Computed values

- BaMg4Ga2Al (P4/mmm): PBEsol unit cell volume 196.2 Å³, number of atoms in the cell 8, volume per atom 24.53 Å³
- Cd$_{2}$AlBiO$_{6}$ (R3): MACE-MPA-0 (machine-learned potential) conventional cell volume (hexagonal axes) 387.0 Å³, number of atoms in the cell 30, volume per atom 12.90 Å³
- CdZnTe$_{2}$ (P3m1): PBE unit cell volume 131.5 Å³, number of formula units Z 1
- Sr$_{2}$LaAl$_{3}$Sn$_{2}$O$_{12}$ (I4$_{1}$/acd): r2SCAN+rVV10 conventional cell volume 2042 Å³, number of formula units Z 8